DFT results

crystal & symmetry & theory & remark & result \\
\hline
Ni3B2 & C2/m & DFT-PBEsol & - & unit cell volume 83.36 Å³; number of atoms in the cell 10; volume per atom 8.336 Å³ \\
Zn2STe & P3m1 & SCAN & - & conventional cell volume 94.60 Å³; number of formula units Z 1; volume per atom 23.65 Å³ \\
H3OCl & R3m & rVV10 & doubtful: two programs disagree under rVV10 & unit cell volume (hexagonal axes, 15 atoms) 169.3 Å³ \\
Ti9K4Sb6Te6 & Pm & r²SCAN+rVV10 & - & conventional cell volume 1355 Å³; number of formula units Z 2 \\
AlPtLi2 & F-43m & DFT-PBEsol & - & cell volume 215.4 Å³; number of atoms in the cell 16 \\
Zn3AuPt4 & I4/mmm & DFT (r2SCAN) & - & unit cell volume (16 atoms) 237.1 Å³ \\
CsTlCu2Se2 & Cmcm & r²SCAN+rVV10 & - & unit cell volume (24 atoms) 685.7 Å³ \\
CuMn4Ti5 & P4/mmm & DFT (r2SCAN) & doubtful & unit-cell volume 137.8 Å³; number of formula units Z 1; volume per atom 13.78 Å³ \\
Ba3As2O6 & P-1 & DFT (r2SCAN) & - & volume of the conventional unit cell 623.4 Å³; number of formula units Z 3 \\
tetragonal SrSnO3 & I4/mcm & DFT-PBE & - & cell volume 273.2 Å³; number of atoms in the cell 20 \\
CoNiO2 & R-3m & r²SCAN+rVV10 & - & conventional cell volume (hexagonal axes, 12 atoms) 111.9 Å³; volume per atom 9.326 Å³ \\
NiSr2TeO6 & P4/mcc & DFT-PBE & not the ground state & unit-cell volume 258.9 Å³; number of formula units Z 2 \\